Computed values

1. trigonal TaNbGaB [No. 164]: r²SCAN unscreened Drude plasma energy 3.58 eV, lowest plasmon excitation energy 20.03 eV, solar absorptance αs (opaque) 49 %, visible transmittance T_vis at a film thickness of 10 nm 26 %, hyperbolic spectral bandwidth Δ(ħω) 0.00 eV, mean imaginary dielectric constant ε₂ due to interband transitions at wavelengths of 800 to 2500 nm 26